Computed values

When the beryllium gallium oxide BeGa₂O₄ (Cc, monoclinic) is calculated with r2SCAN meta-GGA, the unit cell volume (56 atoms) is 624.4 Å³.

When the copper hafnium oxide Cu₂HfO₄ (P1̄, triclinic) is calculated with r2SCAN meta-GGA, the unit cell volume is 305.2 Å³, the number of formula units Z is 4 and the volume per atom is 10.90 Å³.

We ran r2SCAN meta-GGA on the Pd-In compound Pd₃In (Pm3̄m, cubic) and found that its volume of the conventional unit cell (4 atoms) is 64.28 Å³.

When the Sr-Au-Ga-Sn compound SrAuGa₂Sn (Imm2, orthorhombic) is calculated with r2SCAN meta-GGA, the cell volume (Z = 2) is 231.7 Å³.

When the sodium barium palladium hydride NaBaPdH₃ (P6₃/mmc, hexagonal) is calculated with r2SCAN meta-GGA, the cell volume is 193.0 Å³ and the number of atoms in the cell is 12.

We ran r2SCAN meta-GGA on HoPt (Pnma) and found that its unit cell volume is 172.1 Å³ and its number of atoms in the cell is 8.

We ran BLYP on ordered Cs₀.₅Li₀.₅AgBr₂ (I222, orthorhombic) and found that its unit cell volume is 561.4 Å³ and its number of atoms in the cell is 16.

We ran DFT (PBEsol) on the Ru-Pt-Ni compound Ru₂PtNi (P6̄m2, hexagonal) and found that its volume of the conventional unit cell is 52.63 Å³, its number of atoms in the cell is 4 and its volume per atom is 13.16 Å³.